Simulation summary

compound & symmetry & method & remark & optical absorption edge taken at α = 1 μm⁻¹ [eV] \\
\hline
AgScP$_{2}$Se$_{6}$ & P$\bar{3}$1c & an independent-particle absorption spectrum (r²SCAN+rVV10, shifted to HSE06's gap) & by direct transitions alone, 0.11 eV above the indirect gap & 2.49 \\